DFT results

With r2SCAN, we obtain for Pt₃Pd₂Eu (P6/mmm) a quadrupole coupling size (Pd) of 73.7 MHz and a highest NQR line (Pd) of 22.1 MHz.
With r2SCAN, we obtain for Mn₃CrSc₂ (C2) a field gradient Vzz (Sc) of 0.70 ×10²¹ V/m², a field gradient's asymmetry (Sc) of 0.69, a quadrupole coupling size (Sc) of 3.75 MHz, a highest NQR line (Sc) of 0.762 MHz, a field gradient Vzz (Cr) of -2.07 ×10²¹ V/m² and a field gradient's asymmetry (Cr) of 0.09.
With PBEsol+SOC, we obtain for TaCo3 (Pmmn) a magnetic moment of 0.59 μB/atom.
With r2SCAN+rVV10 shifted to the HSE06 gap, we obtain for NpCeK₂Te₄ (P2/m) a refractive index at long wavelengths of 2.41, an electronic permittivity of 5.82, a refractive index at 589 nm of 2.69, a birefringence at long wavelengths of 0.212, a birefringence at 589 nm of 0.402 and an onset of direct absorption at 1 per μm of 2.29 eV.
With r2SCAN with spin–orbit coupling, we obtain for LiAlS2 (Pna21) a valence spin splitting of 0.00 meV, a valence spin splitting coefficient α of 0.09 eV Å and a conduction spin splitting of 2 meV.
Calculations on SnNiS (P2₁3) with r2SCAN yield a states at Fermi level with spin-orbit coupling of 0.10 per eV per atom.
Calculations on BaGeO3 (P212121) with r2SCAN yield an electronic permittivity by r2SCAN of 3.05.
Calculations on InLi₂LaO₄ (P3̄m1) with r2SCAN yield a volume of 15.7 Å³/atom.
Calculations on the Hᵢ–C_As center in cubic BAs with HSE06 yield a binding energy (positive if they attract) (Fermi level at the valence band's top) of 1.93 eV, a binding energy (positive if they attract) (Fermi level at mid-gap) of 1.65 eV, a binding energy (positive if they attract) (Fermi level at the conduction band's bottom) of 0.52 eV and a binding energy (positive if they attract) (between neutral defects) of 2.56 eV.
Calculations on CsHP2O6 (P-1) with HSE06 yield a theoretical least direct gap of 7.25 eV and a theoretical band gap with spin-orbit coupling of 7.24 eV.
With r2SCAN, we obtain for a configurationally random alloy of MnIr₁₋ₓPdₓ (x = 0.5) (P4/mmm) a volume of 14.2 Å³/atom.
With HSE06, we obtain for HgPd₅ (Cmmm) a volume of 15.7 Å³/atom.
Calculations on InCuSeS (Cc) (T = 300 K) with r2SCAN yield a cubic forces at classical thermal displacements percent of harmonic of 23, a four phonon percent of heat carrying phonons scattering of 17 and a tunnelling percent of conductivity of 1.
Calculations on a Mn_Ru center in TiSi2-type Al₂Ru (Mn doping level: 12.5%) with r2SCAN yield a theoretical gap between filled and empty levels of 0.000 eV.
With r2SCAN, we obtain for Sn₂Au (Pnnm) a colour CIELAB (L*) of 87, a colour CIELAB (a*) of -1, a colour CIELAB (b*) of -1 and a colour CIELAB (C*) of 1.
Calculations on Pd₈NbTi₃ (C2/m) with PBEsol yield a mean distance from the Ti site to its 12 nearest neighbours of 2.769 Å.
Calculations on Ni5Sn (Cmmm) (+2% biaxial strain in the (001) plane) with PET-OMat-S (machine-learned potential) yield an energy relative to the unstrained cell of 5.493 meV/atom and a mean in-plane stress, positive in tension of 3.460 GPa.
With AMSET without the carriers' screening of phonons (r2SCAN's bands fitted to HSE06's, with spin-orbit coupling), we obtain for InAgTeSe (I2₁2₁2₁) (temperature: 600, bands: hse06, carriers: electrons, doping: 19) a Seebeck coefficient with 10¹⁹ electrons per cm³ at 600 K by AMSET of -125 μV/K.
With r2SCAN on a learned potential's paths, we obtain for diffusion of interstitial S in shandite-type Sn₂Rh₃S₂ (path: the easiest that leads in all three directions) a migration barrier in all three directions of 0.92 eV.
Calculations on La2Pd4Sn3 (Cmce) with r2SCAN yield a resistivity times mean free path along worst axis of 37.3 ×10⁻¹⁶ Ω m².
Calculations on PbBiSbO6 (P-31c) with HSE06 yield a theoretical least direct gap of 2.87 eV, a theoretical band gap with spin-orbit coupling of 2.24 eV and a theoretical least direct gap with spin-orbit coupling of 2.70 eV.
Calculations on ZnHg₂O₃ (Cmc2₁) with r2SCAN yield a states at Fermi level with spin-orbit coupling of 0.018 per eV per atom.
Calculations on F-43m YPtSb(110) on F-43m ThNiSn(110) with r2SCAN+rVV10 with HSE06 band edges yield a valence offset (film less substrate) of 0.510 eV and a conduction offset (film less substrate) of 0.921 eV.
Calculations on Zn₂Ni₃Ti₂ (R3̄m) with r2SCAN yield a plasma frequency of 2.97 eV, a rms Fermi velocity of 2.92 ×10⁵ m/s, a resistivity times mean free path of 18.0 ×10⁻¹⁶ Ω m², a lowest plasma frequency of 2.82 eV, a highest plasma frequency of 3.25 eV and a resistivity times mean free path along best axis of 13.5 ×10⁻¹⁶ Ω m².
With r2SCAN, we obtain for Al₁₆Co₃Sc₄ (P4/mmm) an interband ε2 (3 eV) of 17 and an interband ε2 (5 eV) of 12.
With r2SCAN+rVV10, we obtain for PtTl₂Br₄Cl₂ (C2/m) a nearest neighbours (Pt–Cl) of 2.33 Å, a nearest neighbours (Pt–Br) of 2.48 Å and a nearest neighbours (Tl–Cl) of 3.31 Å.
With r2SCAN, we obtain for antimony-121 Mössbauer spectra of Pd₂SrSb (Pnma) an isomer shift against InSb (Sb) of 1.98 mm/s, a quadrupole coupling (Sb) of -6.44 mm/s, a field gradient Vzz (Sb) of 14.7 ×10²¹ V/m² and a field gradient's asymmetry (Sb) of 0.40.
With r2SCAN with spin–orbit coupling, we obtain for holes in ZrSnO4 (C2/c) a Seebeck coefficient at 600 K (doping 1e+18 per cm³) of 800 μV/K, a Seebeck coefficient at 600 K (doping 1e+19 per cm³) of 602 μV/K, a Seebeck coefficient at 600 K (doping 1e+20 per cm³) of 406 μV/K and a Seebeck coefficient at 600 K (doping 1e+21 per cm³) of 229 μV/K.
Calculations on BaFe₂P₂O₇F₂ (Pmmn) (T = 300 K) with r2SCAN+U yield a cubic forces at classical thermal displacements percent of harmonic of 14, a four phonon percent of heat carrying phonons scattering of 14 and a tunnelling percent of conductivity of 23.
Calculations on CrFeSr₂AsO₃ (P4/nmm) with r2SCAN yield an elastic constant (C11) of 205 GPa, an elastic constant (C12) of 69.6 GPa, an elastic constant (C13) of 55.0 GPa, an elastic constant (C33) of 127 GPa, an elastic constant (C44) of 62.0 GPa and an elastic constant (C66) of 81.2 GPa.
With HSE06, we obtain for Li2PdH5 (Cmcm) a theoretical band gap of 0.00 eV.
With r2SCAN+U+rVV10 shifted to the HSE06 gap, we obtain for CsYMnI6 (P312) a refractive index at long wavelengths of 1.90, an electronic permittivity of 3.60, a refractive index at 589 nm of 1.96, a birefringence at long wavelengths of 0.028, a birefringence at 589 nm of 0.037 and a Abbe number of 19.